Ca₂Y₂Au₃ (R-3m) | r²SCAN | volume: 26 Å^3/atom